r²SCAN+rVV10 gives Sr6IrZn [C2/m] a colour parameter L* of 80, a CIE a* of 0.00, a colour coordinate b* of 5 and a C*_ab of 5. r²SCAN predicts that DyPdAl [Pnma] has a colour parameter L* of 81, a CIE a* of 0.00, a colour coordinate b* of 4 and a C*_ab of 4. r²SCAN predicts that ordered W0.5Mo0.5 [No. 8] has a colour parameter L* of 80, a CIE a* of 1, a colour coordinate b* of 1 and a C*_ab of 1. r²SCAN gives barium monosilicide (BaSi) [No. 63] a colour parameter L* of 70, a CIE a* of -4, a colour coordinate b* of -2 and a C*_ab of 5. r²SCAN gives Ga2IrMgBa [No. 123] a colour parameter L* of 72, a CIE a* of 0.00, a colour coordinate b* of -3 and a C*_ab of 3. r²SCAN predicts that Ga2RuSc6 [No. 189] has a colour parameter L* of 71, a CIE a* of 6, a colour coordinate b* of -1 and a C*_ab of 6. r²SCAN gives SrAu4Sb [F-43m] a colour parameter L* of 76, a CIE a* of 7, a colour coordinate b* of -6 and a C*_ab of 9. r²SCAN gives elemental iron (Fe) [No. 194] a colour parameter L* of 78, a CIE a* of 2, a colour coordinate b* of -2 and a C*_ab of 3. r²SCAN gives Sn3Nb [No. 44] a colour parameter L* of 79, a CIE a* of 3, a colour coordinate b* of -5 and a C*_ab of 5. r²SCAN gives ZnRu2Mn [No. 123] a colour parameter L* of 82, a CIE a* of 2, a colour coordinate b* of 1 and a C*_ab of 2. r²SCAN predicts that Pt4RuTa5 [No. 123] has a colour parameter L* of 81, a CIE a* of -1, a colour coordinate b* of 4 and a C*_ab of 4. r²SCAN predicts that Mn2NbTi [No. 123] has a colour parameter L* of 81, a CIE a* of -1, a colour coordinate b* of -2 and a C*_ab of 2. r²SCAN gives Cu2YGe2 [No. 139] a colour parameter L* of 74, a CIE a* of 4, a colour coordinate b* of -1 and a C*_ab of 4. r²SCAN predicts that Al2Ir3La [No. 191] has a colour parameter L* of 81, a CIE a* of -2, a colour coordinate b* of 4 and a C*_ab of 4. r²SCAN gives Ga9Zr2Sc [No. 123] a colour parameter L* of 81, a CIE a* of -1, a colour coordinate b* of -4 and a C*_ab of 4. r²SCAN gives TaRh2Zn [I4/mmm] a colour parameter L* of 72, a CIE a* of 3, a colour coordinate b* of -5 and a C*_ab of 6.